First-principles data

| Formula | Space group | Method | Result |
|---|---|---|---|
| hexagonal N2 Ru1 W1 | No. 194 | DFT-PBE | volume of the unit cell (Z = 2) 81.42 Å³ |
| cubic Cu1 Ga1 Pd1 Sc1 | No. 216 | DFT (r2SCAN) | volume of the unit cell (Z = 4) 244.6 Å³ |
| ludwigite-type Cu2FeO2(BO3) | - | r2SCAN+U | volume of the unit cell 354.2 Å³; number of atoms in the cell 36 |
| triclinic Bi4 Ge2 Pb5 Te13 | No. 1 | r2SCAN+rVV10 | volume of the unit cell 821.8 Å³; number of formula units Z 1 |